Simulation summary

r2SCAN run on ZnGa2S4 (zinc thiogallate) (P-42m, No. 111) finished: energy above hull (E_hull) = 9 meV atom⁻¹, cohesive energy Ec = 3.59 eV atom⁻¹, ρ = 3.81 g/cc; vs measured: ZnGa2S4 (phase not stated): density = 3.8 g/cm³ (structure assignment uncertain)
r2SCAN run on La3As2O7Cl (P42/mnm, No. 136) finished: energy above hull (E_hull) = 0.0 meV atom⁻¹, cohesive energy Ec = 5.85 eV atom⁻¹, ρ = 4.98 g/cc
r2SCAN+rVV10 run on CoSeCl (P3m1, No. 156) finished: energy above hull (E_hull) = 73 meV atom⁻¹, cohesive energy Ec = 3.65 eV atom⁻¹, ρ = 5.06 g/cc
r2SCAN run on Ba3SrSi2O8 (P-3m1, No. 164) finished: energy above hull (E_hull) = 43 meV atom⁻¹, cohesive energy Ec = 6.09 eV atom⁻¹, ρ = 5.06 g/cc